DFT results

Crystal & Symmetry & Method & Density ρ [g/cc] & Formation energy with respect to competing phases [meV/atom] & E$_{coh}$ [eV atom⁻¹] \\
\hline
lithium scandium arsenide Li$_{3}$ScAs$_{2}$ & P$\bar{3}$m1 & r²SCAN & 3.74 & 25 & 3.47 \\